First-principles data

- cubic V6CoPt (Pm-3): r²SCAN energy above the convex hull 20 meV atom⁻¹, E_coh per atom 5.12 eV per atom, total DOS at the Fermi energy 0.87 per eV per atom, band value of the electronic specific heat coefficient 16.48 mJ/(mol K²), density 8.89 g/cm^3, ΔE_f with SOC -0.319 eV per atom
- rhombohedral Sc8P3Te4S (R-3m): r²SCAN energy above the convex hull 34 meV atom⁻¹, E_coh per atom 5.02 eV per atom, total DOS at the Fermi energy 0.43 per eV per atom, band value of the electronic specific heat coefficient 16.2 mJ/(mol K²), density 4.74 g/cm^3, ΔE_f with SOC -1.612 eV per atom
- hexagonal Y3Mg3Rh2Zn (P-62m): r²SCAN energy above the convex hull 30 meV atom⁻¹, E_coh per atom 3.83 eV per atom, total DOS at the Fermi energy 0.60 per eV per atom, band value of the electronic specific heat coefficient 12.69 mJ/(mol K²), density 5.34 g/cm^3
- VCrB3 (Cmcm): r²SCAN energy above the convex hull 61 meV atom⁻¹, E_coh per atom 5.93 eV per atom, total DOS at the Fermi energy 0.32 per eV per atom, band value of the electronic specific heat coefficient 3.75 mJ/(mol K²), density 5.48 g/cm^3
- ScPd2AgAl2 (P-3m1): r²SCAN energy above the convex hull 83 meV atom⁻¹, E_coh per atom 4.39 eV per atom, total DOS at the Fermi energy 0.41 per eV per atom, band value of the electronic specific heat coefficient 5.88 mJ/(mol K²), density 7.10 g/cm^3
- monoclinic FeNb3Se8S2 (Pm): r2SCAN+rVV10 energy above the convex hull 27 meV atom⁻¹, E_coh per atom 4.56 eV per atom, total DOS at the Fermi energy 0.30 per eV per atom, band value of the electronic specific heat coefficient 9.9 mJ/(mol K²), density 5.73 g/cm^3
- monoclinic Sc6PSe3S2 (C2/m): r²SCAN energy above the convex hull 20 meV atom⁻¹, E_coh per atom 5.37 eV per atom, total DOS at the Fermi energy 0.44 per eV per atom, band value of the electronic specific heat coefficient 12.5 mJ/(mol K²), density 4.32 g/cm^3
- trigonal Mo2Zn9Al3 (P-3m1): r²SCAN energy above the convex hull 31 meV atom⁻¹, E_coh per atom 2.64 eV per atom, total DOS at the Fermi energy 0.26 per eV per atom, band value of the electronic specific heat coefficient 8.5 mJ/(mol K²), density 6.45 g/cm^3
- cubic MgIrSn (F-43m): r²SCAN energy above the convex hull 11 meV atom⁻¹, E_coh per atom 4.43 eV per atom, total DOS at the Fermi energy 0.49 per eV per atom, band value of the electronic specific heat coefficient 3.45 mJ/(mol K²), density 9.18 g/cm^3, ΔE_f with SOC -0.376 eV per atom
- BaZnAl2 (R3m): r²SCAN energy above the convex hull 91 meV atom⁻¹, E_coh per atom 2.87 eV per atom, total DOS at the Fermi energy 0.49 per eV per atom, band value of the electronic specific heat coefficient 4.60 mJ/(mol K²), density 4.09 g/cm^3
- orthorhombic Ca3Ni3Ge (Cmcm): r²SCAN energy above the convex hull 93 meV atom⁻¹, E_coh per atom 3.72 eV per atom, total DOS at the Fermi energy 0.73 per eV per atom, band value of the electronic specific heat coefficient 12.04 mJ/(mol K²), density 4.46 g/cm^3
- tetragonal VPt6Al (P4/mmm): r²SCAN energy above the convex hull 0.0 meV atom⁻¹, E_coh per atom 5.93 eV per atom, total DOS at the Fermi energy 0.61 per eV per atom, band value of the electronic specific heat coefficient 11.52 mJ/(mol K²), density 17.58 g/cm^3, ΔE_f with SOC -0.620 eV per atom
- Ca2YbCu2O4Cl2 (I4/mmm): r²SCAN energy above the convex hull 68 meV atom⁻¹, E_coh per atom 4.82 eV per atom, total DOS at the Fermi energy 0.59 per eV per atom, band value of the electronic specific heat coefficient 15.3 mJ/(mol K²), density 5.41 g/cm^3, ΔE_f with SOC -2.285 eV per atom
- Ti5Zn4Ga (P4/mmm): r²SCAN energy above the convex hull 20 meV atom⁻¹, E_coh per atom 3.53 eV per atom, total DOS at the Fermi energy 0.46 per eV per atom, band value of the electronic specific heat coefficient 10.8 mJ/(mol K²), density 6.15 g/cm^3
- orthorhombic Pb2InGeS5 (Cmc21): r²SCAN energy above the convex hull 60 meV atom⁻¹, E_coh per atom 3.54 eV per atom, total DOS at the Fermi energy 0.12 per eV per atom, band value of the electronic specific heat coefficient 2.61 mJ/(mol K²), density 5.91 g/cm^3, ΔE_f with SOC -0.519 eV per atom
- tetragonal LiAm5Se8 (I-4): r²SCAN energy above the convex hull 37 meV atom⁻¹, E_coh per atom 4.14 eV per atom, total DOS at the Fermi energy 0.99 per eV per atom, band value of the electronic specific heat coefficient 32.5 mJ/(mol K²), density 9.01 g/cm^3, ΔE_f with SOC -1.803 eV per atom
- hexagonal LaMgNi (P-62m): r²SCAN energy above the convex hull 12 meV atom⁻¹, E_coh per atom 3.65 eV per atom, total DOS at the Fermi energy 0.77 per eV per atom, band value of the electronic specific heat coefficient 5.43 mJ/(mol K²), density 5.53 g/cm^3
- tetragonal Nb2VRh9 (P4/mmm): r²SCAN energy above the convex hull 12 meV atom⁻¹, E_coh per atom 6.06 eV per atom, total DOS at the Fermi energy 0.49 per eV per atom, band value of the electronic specific heat coefficient 13.8 mJ/(mol K²), density 11.4 g/cm^3
- monoclinic Rb2HgZn3F12 (P21/m): r²SCAN energy above the convex hull 10 meV atom⁻¹, E_coh per atom 3.23 eV per atom, total DOS at the Fermi energy 0.29 per eV per atom, band value of the electronic specific heat coefficient 12.4 mJ/(mol K²), density 4.89 g/cm^3, ΔE_f with SOC -2.292 eV per atom
- orthorhombic SrPt2Al5 (Immm): r²SCAN energy above the convex hull 15 meV atom⁻¹, E_coh per atom 4.77 eV per atom, total DOS at the Fermi energy 0.28 per eV per atom, band value of the electronic specific heat coefficient 5.36 mJ/(mol K²), density 6.69 g/cm^3, ΔE_f with SOC -0.870 eV per atom
- orthorhombic Ba2NiIrIn4 (Amm2): r²SCAN energy above the convex hull 52 meV atom⁻¹, E_coh per atom 3.63 eV per atom, total DOS at the Fermi energy 0.51 per eV per atom, band value of the electronic specific heat coefficient 9.68 mJ/(mol K²), density 7.84 g/cm^3, ΔE_f with SOC -0.443 eV per atom
- hexagonal AgAuZn6 (P-6m2): r²SCAN energy above the convex hull 15 meV atom⁻¹, E_coh per atom 1.98 eV per atom, total DOS at the Fermi energy 0.20 per eV per atom, band value of the electronic specific heat coefficient 3.84 mJ/(mol K²), density 9.79 g/cm^3, ΔE_f with SOC -0.100 eV per atom
- tetragonal MnPd3Zn2 (P4/mmm): r²SCAN energy above the convex hull 2 meV atom⁻¹, E_coh per atom 3.66 eV per atom, total DOS at the Fermi energy 0.21 per eV per atom, band value of the electronic specific heat coefficient 3.06 mJ/(mol K²), density 9.84 g/cm^3
- orthorhombic AcNiSn2 (Cmcm): r²SCAN energy above the convex hull 0.0 meV atom⁻¹, E_coh per atom 4.34 eV per atom, total DOS at the Fermi energy 0.45 per eV per atom, band value of the electronic specific heat coefficient 4.28 mJ/(mol K²), density 8.71 g/cm^3, ΔE_f with SOC -0.661 eV per atom